DFT results

NaBF4 (sodium fluoroborate) (P3121) by DFT (PBE) → cell volume (Z = 3) 233.5 Å³
B3GaP4 (P3m1) by MACE-MPA-0 (machine-learned potential) → cell volume 107.5 Å³, number of atoms in the cell 8, volume per atom 13.44 Å³
Ge3SSe2 (P-3m1) by DFT (PBEsol) → cell volume (6 atoms) 124.0 Å³
NbCdLaSrO6 (P21) by hybrid DFT (HSE06) → cell volume 277.2 Å³, number of atoms in the cell 20
PdMn2O6 (Pbcn) by r2SCAN+U → cell volume (36 atoms) 343.8 Å³
RhYH6 (R-3m) by WC → cell volume (hexagonal axes) 189.3 Å³, number of atoms in the cell 24
Nb2Ta2GeSi (P4mm) by HISS+SOC → cell volume 99.01 Å³, number of formula units Z 1, volume per atom 16.50 Å³
TiMn2S6 (C2/m) by rev-vdW-DF2 → cell volume (18 atoms) 325.8 Å³, volume per atom 18.10 Å³
ordered CdS0.8Se0.2 (Imm2) by DFT (r2SCAN) → cell volume (20 atoms) 522.1 Å³
SnGa2MgN4 (Pmm2) by HISS → cell volume 98.92 Å³, number of formula units Z 1
Mn3FePd3Ni (Imm2) by DFT (PBEsol) (remark: not the ground state) → cell volume (16 atoms) 215.3 Å³, volume per atom 13.46 Å³
Y4CSeS (Imma) by PET-OMAD-S (machine-learned potential) → cell volume (28 atoms) 650.1 Å³, volume per atom 23.22 Å³
L12 hafnium trialuminide (Pm-3m) by LAK → cell volume 68.04 Å³, number of atoms in the cell 4
TlBr (P63/mmc) by hybrid DFT (HSE06) → cell volume 153.7 Å³, number of atoms in the cell 4
TiZrGe2 (R-3m) by DFT (PBE) → cell volume (hexagonal axes) 228.2 Å³, number of formula units Z 3
RbSr3Sn3Cl13 (R3) by HSEsol → cell volume (hexagonal axes, 60 atoms) 1774 Å³, volume per atom 29.56 Å³
AlIn2NAs2 (P3m1) by DFT (PBE) → cell volume 136.6 Å³, number of formula units Z 1, volume per atom 22.77 Å³
BiCa3I3 (Pm-3m) by DFT (PBE) → cell volume 267.3 Å³, number of atoms in the cell 7
Sn4ZnPt5Pd4Sc5 (R3m) by DFT (r2SCAN) → cell volume (hexagonal axes) 1016 Å³, number of formula units Z 3, volume per atom 17.83 Å³
MgC (R-3m) by r2SCAN+rVV10 → cell volume (hexagonal axes, Z = 96) 2997 Å³, volume per atom 15.61 Å³
AlTi3N4 (P3m1) by DFT (PBEsol) → cell volume 92.32 Å³, number of atoms in the cell 8, volume per atom 11.54 Å³
YAgCs2Cl6 (Fm-3m) by DFT (PBEsol) → cell volume 1181 Å³, number of formula units Z 4
NiSmSrO4 (Cmcm) by PBE+U → cell volume (28 atoms) 358.4 Å³
C10H4F2O2Se (Pnma) by HSE06+D3 → cell volume 895.5 Å³, number of atoms in the cell 76
AlTi4CN4 (R3m) by DFT (PBE) → cell volume (hexagonal axes) 287.1 Å³, number of atoms in the cell 30
Al2YScN4 (P2/m) by PET-OMAD-S (machine-learned potential) → cell volume (8 atoms) 84.06 Å³
MgCN2 (magnesium cyanamide) (R-3m) by DFT (r2SCAN) → cell volume (hexagonal axes, 12 atoms) 129.7 Å³
InRhRuTi (P4/nmm) by DFT (r2SCAN) → cell volume (8 atoms) 123.0 Å³
NiSi (nickel monosilicide) (Pmmn) by MS-B86bl → cell volume (4 atoms) 45.52 Å³
Hf2MoC2N (Imm2) by DFT (r2SCAN) → cell volume (12 atoms) 138.7 Å³
HfZr2TiS8 (Amm2) by vdW-DF (remark: doubtful: it relaxed to a cell whose proportions differ from the given one's by over 8%) → cell volume (24 atoms) 601.2 Å³
HfMgK2Te4 (P2/m) by r2SCAN+rVV10 → cell volume 255.5 Å³, number of formula units Z 1, volume per atom 31.94 Å³